Simulation summary

| Formula | Space group | Method | Result |
|---|---|---|---|
| F8 Sb1 Y1 | #10 | DFT (PBE) | density 2.65 g/cm³; energy above competing phases 10 meV/atom; cohesive energy 4.57 eV/atom |
| Y4IrI5 | C2/m | r2SCAN+rVV10, from the Fermi surface | mean plasma frequency 1.14 eV |